DFT results

Q: What does PET-OMat-S (machine-learned potential) give for FeNb$_{3}$ (C2/m)?
A: The volume of the unit cell (Z = 2) is 131.1 Å³ and the volume per atom is 16.39 Å³.

Task: estimate the WC result for Hf$_{2}$OBr$_{5}$ (I4/mmm).
Answer: conventional cell volume (16 atoms) 493.2 Å³ and volume per atom 30.82 Å³

Q: What does DFT-PBEsol give for Ti3WC2As2 (P3m1)?
A: The unit cell volume (Z = 1) is 103.2 Å³.

Task: estimate the DFT-PBEsol result for BiAlO$_{4}$ (P3$_{2}$21).
Answer: cell volume V 275.9 Å³ and number of atoms in the cell 18

Q: What does r2SCAN+rVV10 give for GaSeCl (Pnnm)?
A: The conventional cell volume (Z = 4) is 300.2 Å³ and the volume per atom is 25.02 Å³.

Task: estimate the DFT-PBEsol result for Sc4Al3N7 (R-3m).
Answer: unit cell volume (hexagonal axes, 42 atoms) 417.3 Å³

Task: estimate the r2SCAN+rVV10 result for Y$_{3}$CeCs$_{3}$Se$_{8}$ (R$\bar{3}$m).
Answer: volume of the unit cell (hexagonal axes, 45 atoms) 1530 Å³

Task: estimate the PET-OMat-S (machine-learned potential) result for ZnCdTe$_{2}$ (R3m).
Answer: volume of the conventional unit cell (hexagonal axes) 789.4 Å³ and number of formula units Z 6

Task: estimate the DFT-r2SCAN result for Co$_{3}$Sc (Pm$\bar{3}$m).
Answer: volume of the conventional unit cell (Z = 1) 51.36 Å³

Task: estimate the DFT (LDA) result for Al$_{2}$InYN$_{4}$ (I$\bar{4}$).
Answer: cell volume V (Z = 2) 205.2 Å³

Task: estimate the DFT-HSE06 result for Ga$_{20}$Ag$_{3}$TlS$_{32}$ (I$\bar{4}$2m).
Answer: unit cell volume 2569 Å³, number of atoms in the cell 112 and volume per atom 22.94 Å³

Q: What does HSE06+D3 give for Ag2GeSe2S (Cmc21)?
A: The volume of the conventional unit cell (Z = 4) is 561.1 Å³.